First-principles data

TaMn₇Ni₈As₈ in F4̄3m, double counting: fixed, kelvin: 600
functional: r²SCAN+DMFT at 600 K with a fixed double counting
magnetic-ion PDOS normalized to the total DOS at the poorer DMFT gap edge (0 when the gap is absent or determined by a wide band): 0.00 %

ordered Zr₀.₅Ti₀.₅Mn₂ in P6₃mc, double counting: fixed, bands: r2scan, kelvin: 600
functional: r²SCAN+DMFT at 600 K with a fixed double counting
magnetic-ion PDOS normalized to the total DOS at the poorer DMFT gap edge (0 when the gap is absent or determined by a wide band): 0.00 %

Co₂Mo₅N₈ in P2/c, double counting: fixed, bands: r2scan, kelvin: 600
functional: r²SCAN+DMFT at 600 K with a fixed double counting
magnetic-ion PDOS normalized to the total DOS at the poorer DMFT gap edge (0 when the gap is absent or determined by a wide band): 0.00 %

TiMnFe4 in F-43m, double counting: fixed, bands: r2scan, kelvin: 600
functional: r²SCAN+DMFT at 600 K with a fixed double counting
magnetic-ion PDOS normalized to the total DOS at the poorer DMFT gap edge (0 when the gap is absent or determined by a wide band): 0.00 %
mean long-time local moment on manganese in dynamical mean-field theory: 3.41 Bohr magnetons

NaV₂O₅ in Pmmn, u: 10.5, double counting: following, bands: pbesol, kelvin: 600
functional: PBEsol+DMFT at 600 K with U = 10.5 eV
magnetic-ion PDOS normalized to the total DOS at the poorer DMFT gap edge (0 when the gap is absent or determined by a wide band): 0.00 %

LiFeRh4Al6 in P-3m1, double counting: fixed, bands: pbesol, kelvin: 600
functional: PBEsol+DMFT at 600 K with a fixed double counting
magnetic-ion PDOS normalized to the total DOS at the poorer DMFT gap edge (0 when the gap is absent or determined by a wide band): 0.00 %

Cr6Co3NiSi2C2 in R-3m, double counting: fixed, bands: r2scan, kelvin: 600
functional: r²SCAN+DMFT at 600 K with a fixed double counting
magnetic-ion PDOS normalized to the total DOS at the poorer DMFT gap edge (0 when the gap is absent or determined by a wide band): 0.00 %

TiW₃Fe₄ in Im3̄m, j: 0.57, double counting: fixed, bands: r2scan, kelvin: 600
functional: r²SCAN+DMFT at 600 K with J = 0.57 eV and a fixed double counting
magnetic-ion PDOS normalized to the total DOS at the poorer DMFT gap edge (0 when the gap is absent or determined by a wide band): 0.00 %